Computed values

Calculations on TlPbMn$_{2}$SeBr$_{5}$ (Amm2) with r2SCAN+U+rVV10 yield a theoretical density of 5.99 g/cm^3 and an energy relative to the most stable decomposition products of 11 meV/atom. With r2SCAN+rVV10, we obtain for Cd$_{4}$BeSe$_{5}$(310) (I-4) a γ$_{surf}$ of 0.63 J m⁻². With r2SCAN meta-GGA, we obtain for Ag$_{2}$FeI$_{4}$ (I-42m) a calculated bandgap energy of 0.66 eV. With HSE06 hybrid DFT, we obtain for Ba3CaSe4 (P4/mmm) (-4.5% uniaxial strain along [110]) a calculated minimum direct energy gap of 2.602 eV.